DFT results

TiCuGe [Pnma]
functional: r²SCAN
partial DOS of Ti 3d states at EF per eV and Ti atom: 1.40
partial DOS of Cu 3d states at EF per eV and Cu atom: 0.13
partial DOS of Ge 4s states at EF per eV and Ge atom: 0.007
partial DOS of Ge 4p states at EF per eV and Ge atom: 0.11

KSrNpO₄ [I4mm]
functional: r²SCAN
shortest Np–O bond length: 2.00 angstrom
shortest Sr–O bond length: 2.46 angstrom
shortest K–O bond length: 2.51 angstrom

Bi₂NiZrO₆ [P2₁/c]
functional: r2SCAN+U
RMS atomic displacement (Zr, a axis, 298 K): 0.076 angstrom
√⟨u_b²⟩ of Zr at 298 K: 0.076 angstrom
rms vibrational amplitude of zirconium in the c direction at 298 K: 0.069 angstrom
RMS atomic displacement (O, a axis, 298 K): 0.090 angstrom
√⟨u_b²⟩ of O at 298 K: 0.094 angstrom
rms vibrational amplitude of oxygen in the c direction at 298 K: 0.095 angstrom

Dy2PdGa3 [Cm], (001) surface
functional: r²SCAN
specific surface energy: 1.17 J/m2

Sr₂Au₃ZnAl₄ [P4̄m2]
functional: r²SCAN
perceptual lightness L*: 84
a*: 0.00
b* (CIELAB color): 4
chroma in the CIE L*a*b* colour space: 4

NiRuGa₂ [Fm3̄m]
functional: r²SCAN
shear elastic modulus: 65.3 GPa
Young's modulus: 177 GPa
Poisson's ratio: 0.35
ρ: 9.73 g/cc
bulk modulus (K): 201 GPa
A^U: 1.0

Hf2PtGa2 [P4/mbm]
functional: r²SCAN
mean imaginary part of the interband dielectric function from 800 to 2500 nm: 20

C9H14Br5Cu2N [P-1]
functional: r2SCAN+rVV10
energy offset ΔE to the next same-spin valence band: 0.13 eV